Calculated properties

| Formula | Symmetry | Method | Remark | Result |
|---|---|---|---|---|
| orthorhombic B2 Ti1 W1 | Amm2 | phonons alone in PBEsol, at 300 K | - | electron mean free path λ (300 K) 18.4 nm |
| tetragonal Ni1 Pd1 Zr2 | P4/mmm | PBEsol | - | K0 152 GPa |
| trigonal Cd1 Mg1 Te3 Zn1 | P3m1 | TASK | - | computed bandgap 2.30 eV |
| hexagonal Cu2 S3 Zn1 | P6_3/mmc | r2SCAN | - | magnetic moment 0.00 μB/atom |
| cubic O4 S1 Sr1 | F-43m | HSE06 | - | computed Eg^dir 5.55 eV |
| monoclinic As2 P2 Pb1 Si2 Sn1 | Cm | PET-MAD-S 1.6 (machine-learned potential) | doubtful: it relaxed to a cell whose proportions differ from the given one's by over 8% | isotropic shear modulus μ (Hill approximation) 29.61 GPa; E_VRH 76.46 GPa; Poisson's ratio (Voigt–Reuss–Hill average) 0.291; polycrystalline longitudinal sound velocity 4.141 km/s; aggregate shear-wave velocity VS 2.248 km/s; Debye temperature ΘD from the average sound velocity 270.5 K |
| trigonal Au3 Cu1 Li2 Sn2 | P3m1 | r2SCAN | - | ρ 10.45 g/cm3; E_hull (compound itself excluded from the hull) 24 meV per atom; cohesion energy 3.29 eV/atom; density of states at the Fermi level 0.22 per eV per atom |
| tetragonal H3 Pt1 Sr1 | I4/mcm | PBEsol with the coupling to phonons | - | Sommerfeld coefficient 2.46 mJ/(mol K²) |